Crystal, Space group, Method, Remark, Formation enthalpy [eV/atom]
KLaTc2O6, "R32, #155", r²SCAN, -, -2.29
YScAgAu, "P4mm, #99", r²SCAN, -, -0.59
ordered Hf0.5Zr0.5Ni2, "F-43m, #216", r²SCAN, -, -0.42
Rb2CeCuCl8, "P-1, #2", r²SCAN+U+rVV10, -, -1.85
FeRhO4, "I41md, #109", r²SCAN, doubtful, -1.15
SiTe2Se2, "P1, #1", r²SCAN+rVV10, -, -0.29
Au2MoS4, "Pm, #6", r²SCAN+rVV10, -, -0.41
ZnIn2F6, Pnma, HSEsol, -, -2.38